Computed values

Sc₆MgZr₃ (P2₁/m, #11) by r²SCAN -> scandium 3d occupation number per atom 1.8, occupied Sc 3d band centre relative to E_F -0.87 eV, zirconium 4d occupation number per atom 3.3, occupied Zr 4d band centre relative to E_F -1.07 eV
Ag₆AuZn₅ (Immm, #71) by r²SCAN -> silver 4d occupation number per atom 9.9, occupied Ag 4d band centre relative to E_F -5.31 eV, gold 5d occupation number per atom 9.8, occupied Au 5d band centre relative to E_F -4.67 eV, zinc 3d occupation number per atom 10, occupied Zn 3d band centre relative to E_F -7.82 eV
FePdPt2 (R3m) by r²SCAN -> iron 3d occupation number per atom 6.5, occupied Fe 3d band centre relative to E_F -3.42 eV, palladium 4d occupation number per atom 9.3, occupied Pd 4d band centre relative to E_F -2.43 eV, platinum 5d occupation number per atom 9.0, occupied Pt 5d band centre relative to E_F -3.61 eV
ScRuIn (I4mm, #107) by r²SCAN -> scandium 3d occupation number per atom 1.8, occupied Sc 3d band center relative to the valence band maximum -2.13 eV, ruthenium 4d occupation number per atom 7.5, occupied Ru 4d band center relative to the valence band maximum -2.13 eV, indium 5s occupation number per atom 1.1, occupied In 5s band center relative to the valence band maximum -6.33 eV
TiNb₂Au (P4mm, #99) by r²SCAN -> titanium 3d occupation number per atom 2.8, occupied Ti 3d band centre relative to E_F -1.43 eV, niobium 4d occupation number per atom 4.4, occupied Nb 4d band centre relative to E_F -1.77 eV, gold 5d occupation number per atom 9.5, occupied Au 5d band centre relative to E_F -5.35 eV
Sr2TeCl2 (P-3m1) by r2SCAN+rVV10 -> tellurium 5s occupation number per atom 1.8, occupied Te 5s band center relative to the valence band maximum -9.23 eV, tellurium 5p occupation number per atom 5.4, occupied Te 5p band center relative to the valence band maximum -0.71 eV, chlorine 3p occupation number per atom 5.8, occupied Cl 3p band center relative to the valence band maximum -3.43 eV
Ba3Ru4Ga4 (I-43m) by r²SCAN -> barium 5p occupation number per atom 5.9, occupied Ba 5p band centre relative to E_F -13.34 eV, ruthenium 4d occupation number per atom 7.5, occupied Ru 4d band centre relative to E_F -1.67 eV, gallium 4s occupation number per atom 1.4, occupied Ga 4s band centre relative to E_F -6.11 eV
MgMn₈Si₁₀O₃₀ (P1, #1) by r2SCAN+U -> manganese 3d occupation number per atom 5.1, occupied Mn 3d band center relative to the valence band maximum -3.17 eV, silicon 3p occupation number per atom 0.9, occupied Si 3p band center relative to the valence band maximum -6.31 eV, oxygen 2p occupation number per atom 5.2, occupied O 2p band center relative to the valence band maximum -4.63 eV